compound	symmetry	functional	CB1–CB2 separation [eV]	density-of-states mass md* for holes [m₀]	effective density of states for holes at T = 300 K [cm⁻³]	energy spacing of the two uppermost valence bands [eV]
Na4UO2(CO3)3	P-3c1	r²SCAN	0.00	35	5.1e+21	0.00